DFT results

[DFT (PBEsol)] NaAgF₂ (sodium silver fluoride) (R3̄m): calculated energy gap = 2.05 eV
[r2SCAN meta-GGA] GeB₄O₇ (Pmn2₁): calculated energy gap = 4.74 eV
[HSE06 hybrid DFT] CsIrS2 (P63/mmc): calculated energy gap = 2.25 eV
[HSE06 hybrid DFT] intermetallic Au₃Ni₄In₂ (C2/m), +2% biaxial strain in the (001) plane: calculated energy gap = 0.00 eV
[DD-RSH-CAM] Ca₃MgO₄ (calcium magnesium oxide) (Cmmm), -0.8% uniaxial strain along [001]: calculated energy gap = 7.38 eV
[HSE06+D3] SiBr₂Cl (C2/m), at 1 GPa: calculated energy gap = 5.44 eV
[HSE06+D3(BJ)] TaSn₂Pt₂Se₁₀ (tantalum tin platinum selenide) (P3̄m1), +0.8% uniaxial strain along [1-100]: calculated energy gap = 0.00 eV
[HSE06 hybrid DFT] LiDyO₂ (lithium dysprosium oxide) (P2₁/c) (remark: 4f levels left out): calculated energy gap = 5.61 eV
[HSE06 hybrid DFT] K2RuO2F4 (C2/m): calculated energy gap = 3.13 eV
[HSE06 hybrid DFT] Sr₄OI₆ (P6₃mc): calculated energy gap = 4.78 eV
[HSE06 hybrid DFT] Na2NpF6 (C2): calculated energy gap = 4.07 eV
[HSE06 hybrid DFT] PbS₃ (lead sulfide) (P2₁/m): calculated energy gap = 0.59 eV
[r2SCAN+SOC] AuTl (Pnma): calculated energy gap = 0.00 eV [observed: AuTl (phase not stated): band gap = 0 eV (a metal, no gap)]
[HSE06 hybrid DFT] NaFe₂HP₂O₈ (P1̄): calculated energy gap = 3.74 eV
[HSE06 hybrid DFT] Zn₂Ba₂B₆O₁₃ (P1̄): calculated energy gap = 5.97 eV
[DD-r2SCANH] Ca₅SrP₃At₃ (Cm), at 3 GPa: calculated energy gap = 2.77 eV
[HSE06 hybrid DFT] VRh2 (Cmcm): calculated energy gap = 0.00 eV
[evGW0@r2SCAN] CsZnInCl₆ (cesium zinc indium chloride) (P312): calculated energy gap = 6.93 eV
[DD-RSH-CAM] Al₂GaP₂Sb (I4̄m2), at 2 GPa: calculated energy gap = 1.55 eV
[r2SCAN meta-GGA] C14 Os₂Tm (remark: 4f levels left out): calculated energy gap = 0.00 eV
[HSE06 hybrid DFT] TlKMg₂Cs₂Te₄ (Cm), +4.5% shear strain between [100] and [010]: calculated energy gap = 2.34 eV
[HSE06 hybrid DFT] Ag₂SrSiTe₄ (I222): calculated energy gap = 0.00 eV
[G0W0 with spin-orbit coupling] GeAs2O7 (R-3c): calculated energy gap = 6.12 eV
[WC] intermetallic Pd₂CuSn₂ (P3̄m1): calculated energy gap = 0.00 eV